{"compound": "LaGaSn₂", "space_group": "P4/mmm", "method": "r²SCAN", "width of hyperbolic range [eV]": 0.00, "mean interband ε2 from 800 to 2500 nm": 64}
{"compound": "Y3Mg3IrCuAu", "space_group": "P-6", "method": "r²SCAN", "width of hyperbolic range [eV]": 0.00, "mean interband ε2 from 800 to 2500 nm": 40}